DFT results

ScCuS2 (P-421m); GGA-PBEsol; cell volume V 136.5 Å³; number of atoms in the cell 8; volume per atom 17.06 Å³
Li5Mg (P-62m); GGA-PBEsol; volume of the unit cell (Z = 1) 121.2 Å³; volume per atom 20.20 Å³
FeSO4·4H2O (P21/c); r2SCAN+U+rVV10; volume of the conventional unit cell (Z = 4) 619.9 Å³; volume per atom 8.610 Å³
SiGe7 (P3m1); Tersoff (force field); cell volume 178.2 Å³; number of formula units Z 1; volume per atom 22.28 Å³
CsInBr3 (Fm-3m); r2SCAN+rVV10; unit cell volume (Z = 8) 1479 Å³
Be2Zn2Se3S (Cm); r²SCAN; conventional cell volume 304.8 Å³; number of formula units Z 2
CsKMg2Sb2 (P4mm); AM05; volume of the unit cell (6 atoms) 209.0 Å³
paraelectric antimony sulfoiodide; GGA-PBEsol; cell volume V 347.9 Å³; number of atoms in the cell 12; volume per atom 28.99 Å³
Cs2BrClF4 (P2/m); LDA; unit cell volume 188.5 Å³; number of formula units Z 1
TaSi3C4 (P3m1); r²SCAN; unit cell volume 90.36 Å³; number of formula units Z 1
Nb4Co4Ga2BiSb (I-4); HSE; conventional cell volume 392.5 Å³; number of formula units Z 2; volume per atom 16.35 Å³
hydrogen bromide phase III; rev-vdW-DF2; unit cell volume (Z = 4) 174.2 Å³; volume per atom 21.78 Å³
Sr2Co3O5 (Cmmm); r²SCAN; volume of the conventional unit cell (Z = 2) 263.9 Å³
NaCd2InS4 (I-42m); PET-MAD-S 1.6+D3(BJ) (machine-learned potential); volume of the unit cell 407.7 Å³; number of formula units Z 2
GaAlAs2 (Cm); r²SCAN; conventional cell volume (24 atoms) 547.7 Å³
Cd2AuAg6Zn3 (C2/m); HSE; cell volume (24 atoms) 418.5 Å³
SrMoAs2 (I-42d); r2SCAN+rVV10; unit cell volume 425.0 Å³; number of atoms in the cell 16; volume per atom 26.56 Å³
Ba2CoO4 (P21/c); r²SCAN; volume of the unit cell (28 atoms) 474.6 Å³
BaTaRhO6 (P312); PET-OMat-S (machine-learned potential); cell volume 142.9 Å³; number of formula units Z 1
rhombohedral KO3Nb (R3m); GGA-PBE; unit cell volume (hexagonal axes, Z = 3) 200.8 Å³
HfPd5In2 (I4/mmm); r²SCAN; conventional cell volume (16 atoms) 265.6 Å³; volume per atom 16.60 Å³
Mg3ZnGe2O8 (R-3m); SevenNet-l3i5 (machine-learned potential); cell volume (hexagonal axes) 440.9 Å³; number of formula units Z 3; volume per atom 10.50 Å³
SrPb4S5 (Immm); r²SCAN; unit cell volume (20 atoms) 538.0 Å³
Hf5Ni (P2/m); r²SCAN; conventional cell volume 120.6 Å³; number of atoms in the cell 6; volume per atom 20.10 Å³
antifluorite sodium sulfide (Fm-3m); PBE+D3; volume of the unit cell (12 atoms) 267.1 Å³
BaCdSn (Imm2); PET-OMat-S (machine-learned potential); unit cell volume 397.6 Å³; number of atoms in the cell 12; volume per atom 33.13 Å³
Sc7Ni2Te2 (Imm2); r2SCAN+rVV10; unit cell volume (Z = 2) 468.8 Å³
Cd3HgSe4 (Pm); Stillinger-Weber (force field); cell volume V 222.4 Å³; number of atoms in the cell 8; volume per atom 27.80 Å³
C7H13Cl2N (P212121); r2SCAN+D3(BJ); unit cell volume 844.7 Å³; number of formula units Z 4
Al3GaP4 (P-43m); PET-MAD-S 1.6 (machine-learned potential); unit cell volume 163.6 Å³; number of atoms in the cell 8
M-type LuTaO4 (C2/c); r²SCAN; cell volume (24 atoms) 284.0 Å³
Ba3AlInO6 (Cmcm); GGA-PBEsol; unit cell volume 689.2 Å³; number of formula units Z 4